Simulation summary

Q: What does PBEsol give for Nb₂VN₃ [Cm, no. 8] ([100] axis strained uniaxially by +1.2%)?
A: The computed bandgap is 0.00 eV.

Q: What does r2SCAN give for ZrAuB [Cmcm, no. 63]?
A: The shear modulus is 109 GPa, the elastic modulus (E) is 275 GPa, the ν is 0.26, the density is 11.5 g cm⁻³, the incompressibility K is 188 GPa and the universal elastic anisotropy index is 0.64.

Task: estimate the r2SCAN result for CsPtNpO₆ [Imma, no. 74].
Answer: ΔE_f -1.91 eV atom⁻¹

Q: What does HSE06 with spin–orbit coupling give for Ge/Si₀.₆₅₆₂₅Ge₀.₂₁₈₇₅Sn₀.₁₂₅, coherently strained to (001)-oriented Ge?
A: The VBO (first layer relative to the second layer) is 0.317 eV, the computed band gap of the first layer is 0.716 eV and the computed band gap of the second layer is 0.724 eV.

Q: What does r2SCAN+rVV10 shifted to the HSE06 gap give for Na₂CeYSe₄ [P2/m, no. 10]?
A: The refractive index in the long-wavelength limit is 2.17, the high-frequency dielectric constant is 4.70, the n(589 nm) is 2.24, the Δn (long-wavelength limit) is 0.105, the 589 nm birefringence is 0.125 and the Abbe number (ν_d) is 20.

Q: What does r2SCAN give for V₄CSe₅ [C2/m, no. 12]?
A: The ħω_p is 0.88 eV, the rms Fermi velocity ⟨v_F²⟩^(1/2) is 1.54 ×10⁵ m/s, the figure of merit ρ_0λ is 109 ×10⁻¹⁶ Ω m², the smallest principal plasma frequency is 0.59 eV, the ω_p,max is 1.05 eV and the figure of merit ρλ along the optimal transport axis is 76.5 ×10⁻¹⁶ Ω m².

Q: What does PET-OMat-S (machine-learned potential) give for In3Al2As4Sb [R3m]?
A: The minimum optical phonon frequency ω_min at the Γ point (imaginary modes negative) is 31.31 1/cm.

Q: What does r2SCAN give for Mg₈Au₂In [Imm2, no. 44]?
A: The Bader partial charge averaged over Mg sites is 1.42 e, the Bader partial charge averaged over Au sites is -4.00 e and the Bader partial charge averaged over In sites is -3.36 e.

Q: What does PET-OMat-S+D3(BJ) (machine-learned potential) give for MgGa₂SiSb₄ [I4̄2m, no. 121]?
A: The G_VRH is 25.41 GPa, the isotropic Young's modulus in the Voigt–Reuss–Hill (VRH) scheme is 64.87 GPa, the C11 is 72.34 GPa, the C12 is 37.33 GPa, the C13 is 36.83 GPa and the C33 is 68.39 GPa.

Task: estimate the HSE06 result for Nb2NiTe2Se4 [C2/m].
Answer: computed bandgap 0.00 eV

Q: What does r2SCAN with spin–orbit coupling give for hole-type charge carriers in Ba₂GeSe₂S₂ [P2₁/m, no. 11]?
A: The maximum PF/τ at 300 K is 5.6 ×10¹⁰ W/(m K² s), the maximum PF/τ at 600 K is 12 ×10¹⁰ W/(m K² s) and the maximum PF/τ at 900 K is 17 ×10¹⁰ W/(m K² s).

Q: What does r2SCAN+rVV10 give for PuSb2 [Cmce]?
A: The magnetization M is 0.00 μB per atom.